Computed values

MgSc2Te4 (Fd-3m) by G₀W₀@r2SCAN (with r2SCAN's spin-orbit coupling added) => theoretical least direct gap by G0W0 with spin-orbit coupling 1.38 eV, theoretical excess of the least direct gap over the band gap by G0W0 with spin-orbit coupling 0.00 eV
SbC2N2F5 (Cmcm) by G₀W₀@r2SCAN (with r2SCAN's spin-orbit coupling added) => theoretical least direct gap by G0W0 with spin-orbit coupling 9.56 eV, theoretical excess of the least direct gap over the band gap by G0W0 with spin-orbit coupling 0.01 eV
Al4SbAs3 (P-43m) by G₀W₀@r2SCAN (with r2SCAN's spin-orbit coupling added) => theoretical least direct gap by G0W0 with spin-orbit coupling 1.57 eV, theoretical excess of the least direct gap over the band gap by G0W0 with spin-orbit coupling 0.00 eV
orthorhombic SrSi2O5 (Cmce) by G₀W₀@r2SCAN (with r2SCAN's spin-orbit coupling added) => theoretical least direct gap by G0W0 with spin-orbit coupling 7.66 eV, theoretical excess of the least direct gap over the band gap by G0W0 with spin-orbit coupling 0.00 eV